When ScHf2Fe9 (space group R-3m) (-4.5% uniaxial strain along [0001], other dimensions held) is calculated with PBEsol+DMFT, the linear specific heat coefficient γ is 133.3 mJ/(mol K²).
When A15 Mo3Pt (space group Pm-3n) (at 20 GPa) is calculated with PBEsol+DMFT, the linear specific heat coefficient γ is 10.176 mJ/(mol K²).
We ran PBEsol+DMFT on the Fe-Pt-Ni compound Fe₆PtNi (space group Fm-3m, no. 225) ((110)-plane biaxial strain: +0.75%) and found that its linear specific heat coefficient γ is 158.32 mJ/(mol K²).
When the Zr-Ni-Au compound ZrNi₄Au (space group F-43m, no. 216) is calculated with PBEsol+DMFT, the linear specific heat coefficient γ is 13.932 mJ/(mol K²).
When ordered Ni₃Si₀.₅Ge₀.₅ (space group Fm-3m, no. 225) is calculated with PBEsol+DMFT, the linear specific heat coefficient γ is 7.280 mJ/(mol K²).
When RuCo3Ag (space group R3m) is calculated with PBEsol+DMFT, the linear specific heat coefficient γ is 69.70 mJ/(mol K²).
When the Zr-Ti-Ir compound ZrTi₂Ir (space group Ama2, no. 40) is calculated with PBEsol+DMFT, the linear specific heat coefficient γ is 18.740 mJ/(mol K²).
When VTaGe (space group I4/mmm) is calculated with PBEsol+DMFT, the linear specific heat coefficient γ is 10.782 mJ/(mol K²).
When the Nb-Au compound NbAu₂ (space group P6/mmm, no. 191) is calculated with PBEsol+DMFT, the linear specific heat coefficient γ is 2.547 mJ/(mol K²).
When ordered Ta₀.₈Nb₀.₂N (space group P-6m2, no. 187) is calculated with PBEsol+DMFT, the linear specific heat coefficient γ is 0.126 mJ/(mol K²).
We ran PBEsol+DMFT on NbIr2Al (space group Fm-3m) and found that its linear specific heat coefficient γ is 15.240 mJ/(mol K²).
We ran PBEsol+DMFT on the (100) surface of SrRh2Zn2 (space group I4/mmm) (4.3 Å film) and found that its linear specific heat coefficient γ is 5.330 mJ/(mol K²).
We ran PBEsol+DMFT on the Y-Mn-Zn compound YMn₂Zn (space group R3m, no. 160) and found that its linear specific heat coefficient γ is 13.048 mJ/(mol K²).
When the platinum nickel telluride PtNiTe₄ (space group P2/m, no. 10) is calculated with PBEsol+DMFT, the linear specific heat coefficient γ is 6.912 mJ/(mol K²).
When the Ti-W compound TiW₃ (space group Fm-3m, no. 225) is calculated with PBEsol+DMFT, the linear specific heat coefficient γ is 7.888 mJ/(mol K²).
We ran PBEsol+DMFT on the Ta-Fe compound Ta₅Fe (space group P4/mmm, no. 123) and found that its linear specific heat coefficient γ is 15.330 mJ/(mol K²).
When the Ti-V-Rh compound Ti₃VRh₄ (space group I4/mmm, no. 139) is calculated with PBEsol+DMFT, the linear specific heat coefficient γ is 43.328 mJ/(mol K²).
When LaRh2Si2 (space group I4/mmm) is calculated with PBEsol+DMFT, the linear specific heat coefficient γ is 7.775 mJ/(mol K²).
When a (0001) film of NbAu4 (about 12 Å thick ({111} on the underlying cubic axes), with Hg for the outermost Au) is calculated with PBEsol+DMFT, the linear specific heat coefficient γ is 8.465 mJ/(mol K²).
When Ti₄GeN₂O (space group Amm2, no. 38) is calculated with PBEsol+DMFT, the linear specific heat coefficient γ is 12.248 mJ/(mol K²).
When Ru3Al2Si (space group P2/m) is calculated with PBEsol+DMFT, the linear specific heat coefficient γ is 9.438 mJ/(mol K²).
When Zr6IrCo (space group I4/mmm) (on the lattice of Ti6IrCo) is calculated with PBEsol+DMFT, the linear specific heat coefficient γ is 21.304 mJ/(mol K²).
We ran PBEsol+DMFT on the cobalt aluminum germanide Co₅Al₄Ge (space group P4/mmm, no. 123) and found that its linear specific heat coefficient γ is 25.08 mJ/(mol K²).
We ran PBEsol+DMFT on Cr4Al3 (space group I4/mmm) (-1.6% biaxial strain in the (001) plane) and found that its linear specific heat coefficient γ is 31.003 mJ/(mol K²).